DFT results

We ran r²SCAN+D3(BJ) on Zr2Te5S (Pm) and found that its unit cell volume is 226.2 Å³, its number of formula units Z is 1 and its volume per atom is 28.28 Å³.
We ran SevenNet-0 (machine-learned potential) on MgCd₂ZnO₄ (P3m1) and found that its unit cell volume is 116.8 Å³ and its number of formula units Z is 1.
When β-cristobalite-like carbon dioxide is calculated with PBE+D3(BJ), the unit cell volume (Z = 4) is 92.55 Å³.
When CoMn₂S₄ (C2/m) is calculated with PET-OMat-S (machine-learned potential) (remark: not the ground state), the unit cell volume is 196.5 Å³, the number of atoms in the cell is 14 and the volume per atom is 14.04 Å³.
When Sr₂Pd₃PtAs₄ (P4̄m2) is calculated with r2SCAN, the unit cell volume is 200.1 Å³ and the number of atoms in the cell is 10.
When vanadium phosphorus triselenide (Cmc2₁) is calculated with r2SCAN, the unit cell volume (Z = 8) is 945.2 Å³ and the volume per atom is 23.63 Å³.
We ran MACE-MPA-0 (machine-learned potential) on TiTaNi₂Si₄ (P2/m) and found that its unit cell volume (8 atoms) is 108.7 Å³ and its volume per atom is 13.59 Å³.
When hexavanadium tridecaoxide (C2/m) is calculated with PBEsol, the unit cell volume is 425.2 Å³ and the number of atoms in the cell is 38.
We ran GFN1-xTB (tight binding) on GeSi7 (Pm) and found that its unit cell volume is 356.0 Å³, its number of formula units Z is 2 and its volume per atom is 22.25 Å³.
We ran r2SCAN on Ca₄PtAg₂ (R3̄m) and found that its unit cell volume (hexagonal axes, 21 atoms) is 564.3 Å³.
We ran r²SCAN+rVV10 on CsBiTe2 (P-3m1) and found that its unit cell volume is 162.5 Å³, its number of atoms in the cell is 4 and its volume per atom is 40.62 Å³.
We ran r2SCAN on Pd₁₄AgGe (Amm2) and found that its unit cell volume (Z = 2) is 481.6 Å³.
When Zr₃Co₈Cu (R3̄m) is calculated with r2SCAN, the unit cell volume (hexagonal axes) is 483.1 Å³ and the number of formula units Z is 3.
We ran r²SCAN+rVV10 on Ge3As2Te6 (R3m) and found that its unit cell volume (hexagonal axes, 33 atoms) is 909.1 Å³.
When In₂BN₂P (Imm2) is calculated with PBEsol, the unit cell volume (Z = 2) is 169.1 Å³.
We ran r2SCAN on rock-salt PbSe (Fm-3m) and found that its unit cell volume (Z = 4) is 236.1 Å³.
We ran PET-OMAD-S (machine-learned potential) on W2FeB2 (Immm) and found that its unit cell volume is 101.2 Å³ and its number of atoms in the cell is 10.
When Mo₂Se₃Te (Pmc2₁) is calculated with PBE+D3(BJ), the unit cell volume is 250.8 Å³ and the number of formula units Z is 2.
We ran PBEsol on ScInSi₂O₇ (C2/c) and found that its unit cell volume is 519.7 Å³, its number of atoms in the cell is 44 and its volume per atom is 11.81 Å³.
We ran r2SCAN on Zn₃ScN₃ (P6₃/mcm) and found that its unit cell volume is 179.1 Å³ and its number of formula units Z is 2.
We ran HSEsol on Ti6Nb3NiPd2 (Cmmm) and found that its unit cell volume is 374.4 Å³, its number of atoms in the cell is 24 and its volume per atom is 15.60 Å³.
When SrCaAl₄Pt₂Pb₂ (Amm2) is calculated with LDA, the unit cell volume is 428.4 Å³ and the number of atoms in the cell is 20.
When Ba₂MnPd₄As₃ (P4̄m2) is calculated with r2SCAN, the unit cell volume (10 atoms) is 210.6 Å³ and the volume per atom is 21.06 Å³.
We ran MACE-MPA-0+D3(BJ) (machine-learned potential) on Cd₃S₂Se (P3m1) and found that its unit cell volume (Z = 1) is 158.8 Å³.
When TiMo₅ (Cmmm) is calculated with r2SCAN, the unit cell volume is 187.1 Å³, the number of formula units Z is 2 and the volume per atom is 15.59 Å³.
When Pt₃Cd (P6̄m2) is calculated with PBEsol, the unit cell volume (4 atoms) is 63.00 Å³ and the volume per atom is 15.75 Å³.
We ran r2SCAN on Mg₂InCr₃S₈ (R3̄m) and found that its unit cell volume (hexagonal axes, Z = 3) is 829.1 Å³.
We ran r2SCAN on Ba₄Zn₂In (R3̄m) and found that its unit cell volume (hexagonal axes, 21 atoms) is 853.2 Å³.
We ran r2SCAN on Mn₂IrPt (I4/mmm) and found that its unit cell volume (Z = 2) is 113.0 Å³.
When zirconium triselenide (P2₁/m) is calculated with r²SCAN+D3(BJ), the unit cell volume is 191.8 Å³ and the number of formula units Z is 2.
We ran Stillinger-Weber (force field) on Zn3SSe2 (I-4m2) and found that its unit cell volume is 262.7 Å³ and its number of atoms in the cell is 12.
When RaMgPH (P3m1) is calculated with PBEsol, the unit cell volume (4 atoms) is 87.48 Å³ and the volume per atom is 21.87 Å³.